crystal & symmetry & method & result \\
\hline
YRh4Bi & F-43m & r²SCAN & Fermi-level density of states g(EF) in the presence of SOC 0.56 per eV per atom \\
RbCu₂TaTe₄ & Ama2, #40 & r2SCAN+rVV10 & number of 5s electrons per tellurium atom in filled states 1.8; occupied Te 5s band center relative to the valence band maximum -11.13 eV; number of 5p electrons per tellurium atom in filled states 4.6; occupied Te 5p band center relative to the valence band maximum -2.65 eV \\